Calculated properties

PBEsol predicts that cubic LaIn3 in Pm-3m has a cell volume V (Z = 1) of 104.1 Å³. HSE06 gives rhombohedral La2Co3Ge in R-3m a volume of the unit cell (hexagonal axes) of 300.8 Å³ and a number of formula units Z of 3. MACE-MPA-0 (machine-learned potential) gives hexagonal Cu2Sb in P63/mmc a unit cell volume of 103.0 Å³ and a number of formula units Z of 2. MACE-MPA-0 (machine-learned potential) gives K2TaNbO6 in Pm a cell volume of 133.9 Å³ and a number of formula units Z of 1. r2SCAN predicts that monoclinic NaAg11V12F72 in C2/m has a volume of the conventional unit cell (Z = 2) of 2797 Å³. SOGGA gives orthorhombic BaNi2Si in Pmmn a conventional cell volume of 151.9 Å³ and a number of formula units Z of 2. LDA gives monoclinic MgZn2Hg3S5Se in Cm a unit-cell volume of 544.8 Å³ and a number of atoms in the cell of 24. PET-OMat-S (machine-learned potential) predicts that MgCo4Ga3 in R-3m has a conventional cell volume (hexagonal axes, 24 atoms) of 293.6 Å³ and a volume per atom of 12.23 Å³. PBE gives 6H-SiC a unit cell volume (Z = 6) of 125.4 Å³. r²SCAN+rVV10 gives orthorhombic TiSnO4 in Cmmm a unit-cell volume (Z = 2) of 134.3 Å³. PBEsol predicts that triclinic MgAuF5 in P-1 has a cell volume V (Z = 1) of 96.83 Å³. PBE predicts that ZnGeS3 in R3c has a unit cell volume (hexagonal axes, Z = 6) of 563.2 Å³ and a volume per atom of 18.77 Å³. PBE gives Nb2AlC MAX phase in P63/mmc a cell volume V of 117.1 Å³ and a number of atoms in the cell of 8. r2SCAN gives rhombohedral CsIrS2 in R-3m a unit cell volume (hexagonal axes, 12 atoms) of 268.9 Å³. PET-OMat-S (machine-learned potential) predicts that rhombohedral Fe4Te7S in R3 has a cell volume (hexagonal axes) of 712.3 Å³ and a number of formula units Z of 3. PBE0 predicts that monoclinic Ti2Si2O7 in C2/m has a volume of the conventional unit cell of 242.2 Å³ and a number of atoms in the cell of 22.